## tetragonal Sc₂ZrAlO in P4/mmm
r²SCAN results
energy above hull: 66 meV/atom
cohesive energy: 5.52 eV/atom
states at Fermi level: 0.60 per eV per atom
unenhanced Sommerfeld coefficient: 7.00 mJ/(mol K²)
density: 4.41 g/cm³

## tetragonal Sr₂Ta₂O₅N in P4/mmm
r²SCAN results
energy above hull: 27 meV/atom
cohesive energy: 6.78 eV/atom
states at Fermi level: 0.18 per eV per atom
unenhanced Sommerfeld coefficient: 4.4 mJ/(mol K²)
density: 8.00 g/cm³
formation energy with spin-orbit coupling: -2.928 eV/atom

## orthorhombic Sc₃Ag₄Ge₄ in Immm
r²SCAN results
energy above hull: 93 meV/atom
cohesive energy: 3.95 eV/atom
states at Fermi level: 0.26 per eV per atom
unenhanced Sommerfeld coefficient: 6.7 mJ/(mol K²)
density: 6.98 g/cm³

## cubic ScNiPdSn in F4̄3m
r²SCAN results
energy above hull: 35 meV/atom
cohesive energy: 4.69 eV/atom
states at Fermi level: 0.49 per eV per atom
unenhanced Sommerfeld coefficient: 4.60 mJ/(mol K²)
density: 8.36 g/cm³
formation energy with spin-orbit coupling: -0.676 eV/atom

## C15 Laves phase CeIr₂
r²SCAN results
energy above hull: 0.0 meV/atom
cohesive energy: 6.90 eV/atom
unenhanced Sommerfeld coefficient: 9.57 mJ/(mol K²)
density: 15.97 g/cm³
observed: Sommerfeld coefficient = 24 mJ/(mol K²) (MgCu2 type)

## tetragonal TiPd₆Ag in P4/mmm
r²SCAN results
energy above hull: 18 meV/atom
cohesive energy: 4.39 eV/atom
states at Fermi level: 0.83 per eV per atom
unenhanced Sommerfeld coefficient: 15.68 mJ/(mol K²)
density: 10.9 g/cm³

## tetragonal LaNiZnSn₂ in P4/nmm
r²SCAN results
energy above hull: 1 meV/atom
cohesive energy: 3.90 eV/atom
states at Fermi level: 0.37 per eV per atom
unenhanced Sommerfeld coefficient: 4.35 mJ/(mol K²)
density: 7.70 g/cm³
formation energy with spin-orbit coupling: -0.585 eV/atom

## tetragonal Ca₂Cu₃AgAl₄ in P4̄m2
r²SCAN results
energy above hull: 86 meV/atom
cohesive energy: 3.57 eV/atom
states at Fermi level: 0.48 per eV per atom
unenhanced Sommerfeld coefficient: 11.3 mJ/(mol K²)
density: 4.39 g/cm³

## monoclinic Zr₄SiTe₅ in C2/m
r²SCAN+rVV10 results
energy above hull: 50 meV/atom
cohesive energy: 5.14 eV/atom
states at Fermi level: 0.42 per eV per atom
unenhanced Sommerfeld coefficient: 10.0 mJ/(mol K²)
density: 6.31 g/cm³
formation energy with spin-orbit coupling: -1.007 eV/atom

## Fe4Ni15Ru in P4/mmm
r²SCAN results
energy above hull: 22 meV/atom
cohesive energy: 4.82 eV/atom
states at Fermi level: 0.68 per eV per atom
unenhanced Sommerfeld coefficient: 31.8 mJ/(mol K²)
density: 9.09 g/cm³

## ScCo2P2 in I4/mmm
r²SCAN results
energy above hull: 9 meV/atom
cohesive energy: 5.03 eV/atom
states at Fermi level: 0.33 per eV per atom
unenhanced Sommerfeld coefficient: 3.85 mJ/(mol K²)
density: 5.89 g/cm³

## orthorhombic SnAs₃ in Pmm2
r²SCAN results
energy above hull: 78 meV/atom
cohesive energy: 2.93 eV/atom
states at Fermi level: 0.33 per eV per atom
unenhanced Sommerfeld coefficient: 3.08 mJ/(mol K²)
density: 6.12 g/cm³
formation energy with spin-orbit coupling: 0.040 eV/atom

## triclinic Ba₃Sr₄Ca₅ in P1̄
r²SCAN results
energy above hull: 60 meV/atom
cohesive energy: 1.93 eV/atom
states at Fermi level: 1.00 per eV per atom
unenhanced Sommerfeld coefficient: 28.3 mJ/(mol K²)
density: 2.47 g/cm³

## monoclinic La₃Pt₄Al₂ in C2/m
r²SCAN results
energy above hull: 50 meV/atom
cohesive energy: 5.82 eV/atom
states at Fermi level: 0.74 per eV per atom
unenhanced Sommerfeld coefficient: 15.66 mJ/(mol K²)
density: 10.34 g/cm³
formation energy with spin-orbit coupling: -1.160 eV/atom

## monoclinic Ni₅Rh₂ in C2/c
r²SCAN results
energy above hull: 31 meV/atom
cohesive energy: 4.85 eV/atom
states at Fermi level: 1.22 per eV per atom
unenhanced Sommerfeld coefficient: 20.16 mJ/(mol K²)
density: 10.16 g/cm³

## CaNi4B4 in P42/n
r²SCAN results
energy above hull: 51 meV/atom
cohesive energy: 5.40 eV/atom
states at Fermi level: 0.44 per eV per atom
unenhanced Sommerfeld coefficient: 9.36 mJ/(mol K²)
density: 5.65 g/cm³

## tetragonal Sc₂RuGaC in P4/mmm
r²SCAN results
energy above hull: 66 meV/atom
cohesive energy: 5.56 eV/atom
states at Fermi level: 0.48 per eV per atom
unenhanced Sommerfeld coefficient: 5.65 mJ/(mol K²)
density: 5.72 g/cm³

## monoclinic Ta₆Ru₅Rh in C2/m
r²SCAN results
energy above hull: 16 meV/atom
cohesive energy: 7.48 eV/atom
states at Fermi level: 0.49 per eV per atom
unenhanced Sommerfeld coefficient: 13.8 mJ/(mol K²)
density: 14.89 g/cm³
formation energy with spin-orbit coupling: -0.436 eV/atom

## KTl2S2 in R-3m
r²SCAN+rVV10 results
energy above hull: 27 meV/atom
cohesive energy: 3.05 eV/atom
states at Fermi level: 0.26 per eV per atom
unenhanced Sommerfeld coefficient: 3.10 mJ/(mol K²)
density: 6.28 g/cm³
formation energy with spin-orbit coupling: -0.665 eV/atom

## La6AgTe5 in C2/m
r²SCAN+rVV10 results
energy above hull: 13 meV/atom
cohesive energy: 4.98 eV/atom
states at Fermi level: 0.59 per eV per atom
unenhanced Sommerfeld coefficient: 16.6 mJ/(mol K²)
density: 6.56 g/cm³
formation energy with spin-orbit coupling: -1.558 eV/atom

## tetragonal HfCuAg in P4/nmm
r²SCAN results
energy above hull: 101 meV/atom
cohesive energy: 4.40 eV/atom
states at Fermi level: 0.33 per eV per atom
unenhanced Sommerfeld coefficient: 2.37 mJ/(mol K²)
density: 11.6 g/cm³
formation energy with spin-orbit coupling: -0.031 eV/atom

## tetragonal Ti₂Cr in I4/mmm
r²SCAN results
energy above hull: 64 meV/atom
cohesive energy: 4.22 eV/atom
states at Fermi level: 0.56 per eV per atom
unenhanced Sommerfeld coefficient: 3.93 mJ/(mol K²)
density: 4.98 g/cm³

## hexagonal La₃Cu₂AgIn₃ in P6̄2m
r²SCAN results
energy above hull: 22 meV/atom
cohesive energy: 3.76 eV/atom
states at Fermi level: 0.62 per eV per atom
unenhanced Sommerfeld coefficient: 13.23 mJ/(mol K²)
density: 7.55 g/cm³

## orthorhombic Zr₃Pt₃In₂Al in Amm2
r²SCAN results
energy above hull: 0.0 meV/atom
cohesive energy: 5.73 eV/atom
states at Fermi level: 0.24 per eV per atom
unenhanced Sommerfeld coefficient: 5.04 mJ/(mol K²)
density: 10.82 g/cm³
formation energy with spin-orbit coupling: -1.002 eV/atom

## Ce2UN3 in Immm
r²SCAN results
energy above hull: 10 meV/atom
cohesive energy: 6.28 eV/atom
states at Fermi level: 0.63 per eV per atom
unenhanced Sommerfeld coefficient: 8.88 mJ/(mol K²)
density: 9.87 g/cm³
formation energy with spin-orbit coupling: -1.672 eV/atom

## tetragonal RuAgZn in P4/nmm
r²SCAN results
energy above hull: 25 meV/atom
cohesive energy: 3.60 eV/atom
states at Fermi level: 0.45 per eV per atom
unenhanced Sommerfeld coefficient: 3.21 mJ/(mol K²)
density: 10.26 g/cm³

## AgZn4In in F-43m
r²SCAN results
energy above hull: 79 meV/atom
cohesive energy: 1.81 eV/atom
states at Fermi level: 0.22 per eV per atom
unenhanced Sommerfeld coefficient: 3.12 mJ/(mol K²)
density: 8.16 g/cm³

## orthorhombic CsTa₂S₄ in Pnnm
r²SCAN+rVV10 results
energy above hull: 0.0 meV/atom
cohesive energy: 5.65 eV/atom
states at Fermi level: 0.33 per eV per atom
unenhanced Sommerfeld coefficient: 5.46 mJ/(mol K²)
density: 6.07 g/cm³
formation energy with spin-orbit coupling: -1.392 eV/atom

## Ca3Ni2Al7 in R-3m
r²SCAN results
energy above hull: 38 meV/atom
cohesive energy: 3.82 eV/atom
states at Fermi level: 0.49 per eV per atom
unenhanced Sommerfeld coefficient: 13.9 mJ/(mol K²)
density: 3.17 g/cm³

## tetragonal Ba₂Au₃Al₄Ge in P4̄m2
r²SCAN results
energy above hull: 54 meV/atom
cohesive energy: 3.85 eV/atom
states at Fermi level: 0.52 per eV per atom
unenhanced Sommerfeld coefficient: 12.2 mJ/(mol K²)
density: 7.68 g/cm³
formation energy with spin-orbit coupling: -0.616 eV/atom

## tetragonal TaNbSi₂P₂ in P4mm
r²SCAN results
energy above hull: 22 meV/atom
cohesive energy: 5.77 eV/atom
states at Fermi level: 0.24 per eV per atom
unenhanced Sommerfeld coefficient: 3.36 mJ/(mol K²)
density: 7.17 g/cm³
formation energy with spin-orbit coupling: -0.687 eV/atom

## tetragonal Ba₂PdPt₃In₄ in P4̄m2
r²SCAN results
energy above hull: 0.0 meV/atom
cohesive energy: 4.26 eV/atom
states at Fermi level: 0.56 per eV per atom
unenhanced Sommerfeld coefficient: 13.3 mJ/(mol K²)
density: 9.64 g/cm³
formation energy with spin-orbit coupling: -0.758 eV/atom